Calculated properties

Formula & Space group & Theory & Result \\
\hline
In$_{2}$TeSe & R3m & DFT-LDA & unit cell volume (hexagonal axes) 365.7 Å³; number of atoms in the cell 12 \\
InGaAl2O6 & P-3m1 & DFT (PBEsol) & unit cell volume 102.6 Å³; number of atoms in the cell 10; volume per atom 10.26 Å³ \\
TeS$_{3}$ & Im$\bar{3}$m & SevenNet-l3i5 (machine-learned potential) & unit cell volume (Z = 2) 162.6 Å³ \\
Ta$_{8}$Pd & I4/mmm & r2SCAN meta-GGA & unit cell volume (18 atoms) 317.4 Å³; volume per atom 17.63 Å³ \\